Computed values

r²SCAN predicts that TlCr₄VS₈ (Cm) has a magnetic moment of 0.00 μB per formula unit. r²SCAN predicts that Cr₂Nb₃N₆ (P6₃/mcm) has a magnetic moment of 3.5 μB per formula unit. r²SCAN gives BaAg3F6 (Cmmm) (remark: the magnetic order is undecided) a magnetic moment of 1.0 μB per formula unit. WC gives Cd₂Mn₂SeTe₃ (P3m1) (remark: another spin order may be lower) a magnetic moment of 9.71 μB per formula unit. r²SCAN gives Pr2Ni5B4 (C2/m) (remark: 4f moments left out) a magnetic moment of 0.00 μB per formula unit. r2SCAN+U gives AgCuO₂ (I4₁/a) a magnetic moment of 0.00 μB per formula unit. r²SCAN gives KCoTaSe₃ (P2₁/m) a magnetic moment of 0.00 μB per formula unit. r2SCAN+rVV10 predicts that Ge₂Te₃ (P3̄1m) has a magnetic moment of 0.00 μB per formula unit.